Crystal  Symmetry  Method  Remark  Result
BaI8  C2/m  DFT (PBE)  -  volume of the unit cell 4616 Å³; number of formula units Z 4
AuLiPd6Pt4  I4/mmm  r2SCAN meta-GGA  -  cell volume (24 atoms) 360.4 Å³; volume per atom 15.02 Å³
BaCuP  P63/mmc  r2SCAN meta-GGA  -  volume of the unit cell 140.0 Å³; number of atoms in the cell 6
Co4GaN2Zn  P-6m2  HSE06 hybrid DFT  -  unit cell volume 80.09 Å³; number of atoms in the cell 8
Au2GaLaTi  I-4m2  r2SCAN meta-GGA  -  unit-cell volume (Z = 2) 213.3 Å³
C3Cr7  Pnma  optB86b-vdW  -  unit-cell volume 369.6 Å³; number of formula units Z 4; volume per atom 9.240 Å³
ZrTaF6  I4/mmm  DFT (PBEsol)  -  conventional cell volume (16 atoms) 282.0 Å³
HfB2  Cmmm  DFT (PBE)  -  volume of the unit cell 59.80 Å³; number of formula units Z 2
AgTe3  R-3m  r2SCAN meta-GGA  -  volume of the unit cell (hexagonal axes) 338.8 Å³; number of formula units Z 3; volume per atom 28.23 Å³
AgCo2F8Ni  Cmmm  DFT (PBEsol)  not the ground state  volume of the conventional unit cell (Z = 2) 290.9 Å³
Pd5Rh  P4/mmm  PET-MAD-S 1.6 (machine-learned potential)  -  unit cell volume 88.16 Å³; number of atoms in the cell 6
BiNiY  P4/nmm  r2SCAN meta-GGA  -  unit cell volume 134.1 Å³; number of atoms in the cell 6